crystal & symmetry & theory & result \\
\hline
KCaIrH$_{6}$ & F$\bar{4}$3m & MACE-MPA-0 (machine-learned potential) & unit cell volume (36 atoms) 435.7 Å³ \\
Ta$_{3}$GaB & Cmcm & r²SCAN & unit cell volume 302.0 Å³; number of formula units Z 4; volume per atom 15.10 Å³ \\